Simulation summary

With r²SCAN+rVV10, we obtain for monoclinic C4H10INO (P2_1/c, #14) a me* of 0.94 m_0. With r²SCAN+rVV10, we obtain for In(110) [I4/mmm] with a HoTl(100) [Pm-3m] overlayer a work of separation W_sep of 2.28 J/m2, a d_min (film–substrate) of 3.16 angstrom and a V_CPD of -0.60 eV. With r²SCAN shifted to the HSE06 gap, we obtain for monoclinic C4Cl2Cs2N4Pt (C2/c, #15) a direct absorption onset at α = 1 μm⁻¹ of 4.38 eV, a calculated offset of the absorption onset above the band gap of 0.21 eV, a direct absorption onset at α = 10 μm⁻¹ of 5.19 eV, an optical absorption coefficient for vertical transitions at a wavelength of 589 nm of 0.00 per μm and a theoretical maximum power conversion efficiency of a 0.5 μm thick solar cell from direct absorption of 0.0 %. With LAK, we obtain for CaSb (P63/mmc) (+4.5% biaxial strain in the (0001) plane) (remark: doubtful: the k-mesh, or the interpolation on it, may be too coarse) a volume per atom of 36 Å3/atom. Calculations on conduction electrons in beta-GeSe2 with HSE06 yield a Seebeck coefficient S at T = 900 K and doping concentration 1e+18 cm⁻³ of -648 uV/K, a Seebeck coefficient S at T = 900 K and doping concentration 1e+19 cm⁻³ of -449 uV/K, a Seebeck coefficient S at T = 900 K and doping concentration 1e+20 cm⁻³ of -253 uV/K and a Seebeck coefficient S at T = 900 K and doping concentration 1e+21 cm⁻³ of -77 uV/K. With PBEsol, we obtain for orthorhombic SbTeZn2 (Amm2, #38) (cell parameters taken from Cu2SbTe) a DOS within ~0.2 eV of EF of 0.383 states/eV per atom, an avg. Fermi velocity vF of 7.288 10⁵ m/s, an isotropically averaged Drude plasma energy of 5.880 eV and a bulk resistivity × MFP, directional mean of 13.94 10⁻¹⁶ Ω m². Calculations on orthorhombic Ba-Pd-Pt-In compound Ba2PdPtIn4 (Amm2, #38) with r2SCAN yield a real part ε1 of the complex permittivity for 633 nm light of -3.0 and an imaginary permittivity ε″ at 633 nm of 14. With r²SCAN shifted to the HSE06 gap, we obtain for tetragonal Tl2CaCdF6 (thallium calcium cadmium fluoride) (P4/mmm, #123) a direct absorption onset at α = 1 μm⁻¹ of 5.50 eV, a calculated offset of the absorption onset above the band gap of 0.03 eV, a direct absorption onset at α = 10 μm⁻¹ of 5.74 eV, an optical absorption coefficient for vertical transitions at a wavelength of 589 nm of 0.00 per μm and a theoretical maximum power conversion efficiency of a 0.5 μm thick solar cell from direct absorption of 0.0 %. Calculations on orthorhombic SrCa2S3 (strontium calcium sulfide) (Immm, #71) with r2SCAN yield a r.m.s. amplitude of vibration of strontium parallel to the a axis at 298 K of 0.087 angstrom, a r.m.s. amplitude of vibration of strontium parallel to the b axis at 298 K of 0.084 angstrom, an rms thermal displacement of Sr atoms parallel to c at 298 K of 0.089 angstrom, a r.m.s. amplitude of vibration of calcium parallel to the a axis at 298 K of 0.092 angstrom, a r.m.s. amplitude of vibration of calcium parallel to the b axis at 298 K of 0.096 angstrom and an rms thermal displacement of Ca atoms parallel to c at 298 K of 0.091 angstrom. Calculations on hexagonal O2SY2 with r²SCAN0 yield a volume per atom of 16 Å3/atom. With r2SCAN, we obtain for orthorhombic Mo-Fe compound Mo3Fe (Cmmm, #65) a ⟨q_Bader⟩(Mo) of 0.02 e and a ⟨q_Bader⟩(Fe) of -0.07 e. With r2SCAN, we obtain for the (110) surface of cubic Y-Ni-Al compound Y3Ni6Al2 (Im-3m, #229) (without spin polarization) a specific surface energy of 1.5 J/m2. With r²SCAN+rVV10, we obtain for SrCuScTe2Se (Cmcm) a r.m.s. amplitude of vibration of strontium parallel to the a axis at 298 K of 0.097 angstrom, a r.m.s. amplitude of vibration of strontium parallel to the b axis at 298 K of 0.113 angstrom, an rms thermal displacement of Sr atoms parallel to c at 298 K of 0.114 angstrom, a r.m.s. amplitude of vibration of copper parallel to the a axis at 298 K of 0.132 angstrom, a r.m.s. amplitude of vibration of copper parallel to the b axis at 298 K of 0.120 angstrom and an rms thermal displacement of Cu atoms parallel to c at 298 K of 0.125 angstrom. With HSE06, we obtain for Na5HF4 (C2/m) (+0.5% biaxial strain in the (010) plane) a volume per atom of 13 Å3/atom. Calculations on orthorhombic Rb2Mg3S4 (rubidium magnesium sulfide) (Ibam, #72) with r²SCAN+rVV10 yield an EFG tensor eigenvalue Vzz for Rb of 1.75 ×10²¹ V/m², a η of the EFG at Rb of 0.85, a Rb quadrupolar coupling magnitude of 5.65 MHz, a maximum rubidium nuclear quadrupole resonance (NQR) frequency of 3.15 MHz, an EFG tensor eigenvalue Vzz for S of -1.20 ×10²¹ V/m² and a η of the EFG at S of 0.39. Calculations on tetragonal Ca2IrPd3Sb4 (calcium iridium palladium antimonide) (P-4m2, #115) with r2SCAN yield an unscreened Drude plasma frequency ħω_p of 3.94 eV, a smallest principal Drude plasma energy ħω_p of 2.93 eV, a first (lowest) plasmon energy of 13.79 eV, a LSPR quality factor −ε′/ε″ (λ = 633 nm) of 0.73, a solar absorptivity of the opaque material of 41 % and a light transmittance τv of a 10 nm layer of 50 %.